Within HSE06 hybrid DFT, Cu3Ru4O12 [Im-3] is found to have a computed gap of one spin of 2.88 eV.

Cs2MgV3F12 [C2/m] was studied in HSE06 hybrid DFT, where its computed gap of one spin equals 7.96 eV.

Within HSE06 hybrid DFT, ZnFe(PO4)2 [P21/m] is found to have a computed gap of one spin of 3.72 eV.

Ba2YSnO6 [Fm-3m] was studied in HSE06 hybrid DFT, where its computed gap of one spin equals 6.46 eV.